{"compound": "Nb2ScRbO6", "space_group": "I-42m", "method": "PBEsol", "volume of the unit cell [Å³]": 243.9, "number of atoms in the cell": 20}
{"compound": "BaAu2SnSe2S2", "space_group": "C2", "method": "PET-OMat-S (machine-learned potential)", "volume of the unit cell (16 atoms) [Å³]": 468.9}
{"compound": "GaMnGe", "space_group": "P4/nmm", "method": "PBEsol", "volume of the unit cell [Å³]": 86.43, "number of atoms in the cell": 6}
{"compound": "In2Hf3N2", "space_group": "P-3m1", "method": "r2SCAN", "volume of the unit cell [Å³]": 115.6, "number of atoms in the cell": 7, "volume per atom [Å³]": 16.52}
{"compound": "Mn2CdTl3F9", "space_group": "P-3m1", "method": "r2SCAN+U", "volume of the unit cell (Z = 1) [Å³]": 237.6}
{"compound": "Sr2Ga3", "space_group": "Cmcm", "method": "PET-OMAD-S (machine-learned potential)", "volume of the unit cell (20 atoms) [Å³]": 541.7}
{"compound": "TiHfS4", "space_group": "P-3m1", "method": "optB88-vdW", "volume of the unit cell (6 atoms) [Å³]": 125.3}
{"compound": "AlY", "space_group": "Cmcm", "method": "PBE", "volume of the unit cell (8 atoms) [Å³]": 198.2}